Computed values

With r2SCAN+rVV10, we obtain for Cu2ZnSiS4(110) on SnSe(100) (Pnma) a work of separation (WoS) of 0.34 J/m^2, a smallest cross-interface atomic separation of 2.64 Å and an interface dipole of 0.57 eV. With r2SCAN+rVV10, we obtain for Fm-3m LaMg3(110) on P21/c La2SiO5(100), fit 2 a smallest cross-interface atomic separation of 2.34 Å and an interface dipole of 2.14 eV. Calculations on Ir4Ge5 (P-4c2) with r2SCAN yield a hull distance of 0.0 meV per atom, a cohesive energy (E_coh) of 5.68 eV atom⁻¹, a density of 12.85 g/cm3 and a formation enthalpy with spin-orbit coupling of -0.330 eV atom⁻¹. Calculations on trigonal intermetallic Li5In4(0001) surface (P-3m1) (terminated by half a plane of Li over Li and In) with r2SCAN yield a work function φ of 3.05 eV. With HSE06+SOC, we obtain for monoclinic CuAu2InO6 (copper gold indium oxide) (C2/c) an undoped electrical conductivity over relaxation time along the best-conducting direction at 900 K of 0.00030 ×10¹⁸ per Ω m s, an electrical conductivity divided by relaxation time (undoped, second-best conducting axis, 900 K) of 0.00020 ×10¹⁸ per Ω m s and an undoped σ/τ along the least conducting axis at 900 K of 8.2e-05 ×10¹⁸ per Ω m s. Calculations on monoclinic Y3GaSe2 (yttrium gallium selenide) (C2/m) with HSE06 yield a cell volume per atom of 24.5 Å3/atom. With r2SCAN with HSE06 band edges, we obtain for the Pb–AlGaSb2(001) interface (remark: this method failed a lab check: a barrier's change between two contacts on one III–V crystal; this method failed a lab check: a barrier's change between two nitrides or other such compounds on Si or Ge) an n-type SBH of 0.65 eV and a p-type SBH of 0.19 eV. With r2SCAN, we obtain for HfCuGe (Pnma) a DOS at E_F of 0.40 per eV per atom. With r2SCANh, we obtain for orthorhombic intermetallic OsSn2 (Cmce) an E_f of 0.17 eV atom⁻¹. With r2SCAN+SOC, we obtain for holes in orthorhombic SrLaScO4 (strontium lanthanum scandium oxide) (Cmc2_1) a Seebeck coefficient (1e+18 cm⁻³ doping, 300 K) of 603 uV/K, a Seebeck coefficient (1e+19 cm⁻³ doping, 300 K) of 406 uV/K, a Seebeck coefficient (1e+20 cm⁻³ doping, 300 K) of 218 uV/K and a Seebeck coefficient (1e+21 cm⁻³ doping, 300 K) of 98 uV/K. With r2SCAN with HSE06 band edges, we obtain for interstitial H in scheelite-type BaWO4 (I41/a) (in the growth that favours it most) a formation energy for E_F in the middle of the band gap of 1.23 eV. Calculations on triclinic AgP15 (silver phosphide) (P-1) (for T = 300 K) with r2SCAN+rVV10 yield a frequency ω at which the normalized cumulative κ_L of 100 nm grains reaches 50% of 164 cm⁻¹ and a frequency ω at which the normalized cumulative κ_L of 100 nm grains reaches 90% of 232 cm⁻¹. Calculations on triclinic CsSrCo2Br8 (cesium strontium cobalt bromide) (P-1) with r2SCAN+U+rVV10 yield an electron m* at 6° relative to the a axis of 32 mₑ. With HSE06, we obtain for tetragonal TlKPo2 (I4/mcm) a theoretical E_gap of 0.00 eV. Calculations on interstitial O at the CoSi2(001)/Si(001) interface with half a monolayer of Co (at a coverage of 1.69 × 10¹⁴ atoms cm⁻²) with HSE06 (remark: the contact is strongly strained; an idealized interface; the same calculation in r2SCAN failed its lab check) yield an interface segregation energy E_seg with respect to bulk Si of -0.48 eV, an interfacial segregation energy relative to bulk CoSi2 of -1.60 eV and a relative solute energy in bulk CoSi2 (solute in bulk Si taken as zero) of 1.12 eV. Calculations on orthorhombic vanadium(III) oxyfluoride (Pnma) with r2SCAN+U shifted to the HSE06 gap yield a long-wavelength index of refraction of 2.01, a high-frequency dielectric constant ε_∞ of 4.03, an index of refraction at 589 nm of 2.06, a Δn (long-wavelength limit) of 0.166, a birefringence Δn at 589 nm of 0.191 and a V_d of 24. With r2SCAN, we obtain for tetragonal Cd2GeSiAs4 (I-4) (external pressure of 6 GPa) a cell volume per atom of 22.8 Å3/atom. With SevenNet-0 (machine-learned potential), we obtain for tetragonal intermetallic CoAg2Cu (P4/mmm) a lowest optical-branch frequency at the BZ center (negative for an imaginary mode) of 62.99 cm⁻¹. With r2SCAN, we obtain for cubic intermetallic Ag2Bi (Fd-3m) a N(E_F) including spin-orbit coupling of 0.38 per eV per atom. With r2SCAN shifted to the HSE06 gap, we obtain for trigonal ZnTlSbF6 (P3) an absorption threshold for vertical transitions at α = 1 μm⁻¹ of 5.64 eV, a theoretical absorption threshold measured from the band-gap energy of 0.31 eV, an absorption threshold for vertical transitions at α = 10 μm⁻¹ of 5.79 eV, a direct optical absorption coefficient α at λ = 589 nm of 0.00 per μm and an ideal solar cell efficiency for a 0.5 μm thick absorber with direct absorption only of 0.0 %. Calculations on tetragonal LiSiBS4 (I-4) with time-dependent r2SCAN yield a TDDFT principal electron energy-loss peak position of 20.4 eV. Calculations on hexagonal intermetallic LaGaBi2 (P6/mmm) with r2SCAN+rVV10 yield a theoretical E_gap of 0.00 eV. With r2SCAN, we obtain for Y4Co4Ga (C2/m) a width of the energy window where the principal components of Re ε differ in sign of 0.00 eV, a CIELAB chroma C*_ab of 1, a L* colour parameter of 78, a red–green coordinate a* of 0.00, a CIELAB b* of 1 and a minimum plasma energy over polarizations of 2.29 eV. With r2SCAN, we obtain for monoclinic bismuth disulfide (P2_1) a powder d_eff of 53.1 pm/V, a largest nonlinear optical coefficient d with fundamental and second harmonic polarised in the same direction of 94.5 pm/V and a Miller's delta of 0.039 pm/V. Calculations on holes in Ag3SbSe2S2 (C2) with HSE06+SOC yield a Seebeck coefficient (1e+18 cm⁻³ doping, 900 K) of 675 uV/K, a Seebeck coefficient (1e+19 cm⁻³ doping, 900 K) of 494 uV/K, a Seebeck coefficient (1e+20 cm⁻³ doping, 900 K) of 306 uV/K and a Seebeck coefficient (1e+21 cm⁻³ doping, 900 K) of 153 uV/K. Calculations on orthorhombic ScPtAs (scandium platinum arsenide) (Pnma) with r2SCAN+rVV10 yield a G of 60 GPa and an E-modulus of 160 GPa. With r2SCAN, we obtain for orthorhombic GaAl4N5 (gallium aluminum nitride) (Immm) (external pressure of 6 GPa) a lowest optical-branch frequency at the BZ center (negative for an imaginary mode) of 169.7 cm⁻¹, an average lattice thermal conductivity at 300 K of 37.77 W/(m·K) and an average κ_L at 300 K (isotopically pure) of 38.05 W/(m·K). Calculations on Sc3Pt2Mg (P4/mmm) with PBEsol yield an elastic constant C33 of 98.50 GPa, an elastic constant C44 of 53.03 GPa, a Drude plasma energy ħω_p averaged over directions of 4.406 eV, a bare in-plane plasma frequency ω_p,ab of 5.092 eV, a Drude plasma energy ħω_p along the c axis of 2.528 eV and an orientationally averaged ρλ figure of merit of 13.00 10⁻¹⁶ Ω m². With r2SCAN, we obtain for trigonal NiInC (nickel indium carbide) (P-3m1) a density of 6.98 g/cm3, an energy relative to the most stable decomposition products of 74 meV per atom, a cohesive energy (E_coh) of 4.96 eV atom⁻¹ and a D(E_F) of 0.25 per eV per atom. With PBEsol, we obtain for LaAgGa6 (P4/mmm) a lowest optical-branch frequency at the BZ center (negative for an imaginary mode) of 39.88 cm⁻¹, a phonon-limited in-plane resistivity ρ_ab at 300 K of 17.55 μΩ cm, a phonon resistivity ρ_ph parallel to c at T = 300 K of 29.81 μΩ cm, a λ_e-ph of 0.342 and an electronic mean free path at T = 300 K of 11.77 nm. With r2SCAN with HSE06 band edges, we obtain for As substituting for Si (AsSi) in monoclinic lanthanum disilicate (C2/m) a ZPL position for electron capture by a center of charge 0 of 3.21 eV, a Franck–Condon relaxation energy on electron trapping by the 0 charge state of 1.78 eV, an average phonon energy for electron capture in charge state 0 of 66 meV, a lower limit of the Huang-Rhys parameter for electron capture at q = 0 of 27.1, a classical CC-diagram barrier to nonradiative electron trapping by a defect of charge 0 of 0.28 eV and a PL peak position for radiative electron capture by the 0 charge state of 1.42 eV. Calculations on monoclinic PtSn2S3Se3 (Cm) (external pressure of 2 GPa) with r2SCAN+rVV10 yield a cell volume per atom of 21.9 Å3/atom.